First-principles data

Task: estimate the r²SCAN+rVV10 result for ScCo2Sn [Fm-3m] (+3% biaxial strain parallel to (001)).
Answer: net magnetic moment μ 0.32 μB/atom
In the lab, unstrained ScCo2Sn (Fm-3m) shows a saturation moment per atom of 0.255 μB (at 4.2 or 5 K).

Task: estimate the HSE06 result for Mn5CuGe2 [Amm2].
Answer: net magnetic moment μ 2.68 μB/atom

Task: estimate the r²SCAN result for LaMg3Ni8 [R3m].
Answer: net magnetic moment μ 0.14 μB/atom

Task: estimate the HSE06+D3(BJ) result for HfTiBr3Cl3 [P31m] (superlattice with 1/1 periodicity).
Answer: net magnetic moment μ 0.00 μB/atom

Task: estimate the LDA result for Rb2MoF4Br2 [I4/mmm].
Answer: net magnetic moment μ 0.22 μB/atom